DFT results

r2SCAN+rVV10 gives monoclinic KSrTaS<sub>4</sub> in #11 a mean electron effective mass of 1.20 m_e.
r2SCAN+U+rVV10 gives monoclinic CuCoCl<sub>3</sub> in #12 a mean electron effective mass of 11.00 m_e.
DFT-r2SCAN predicts that trigonal HgZnPdF<sub>6</sub> in #163 has a mean electron effective mass of 0.49 m_e.
r2SCAN+rVV10 predicts that triclinic C<sub>8</sub>H<sub>6</sub>ClF<sub>3</sub>N<sub>2</sub>O<sub>4</sub> in #2 has a mean electron effective mass of 10.00 m_e.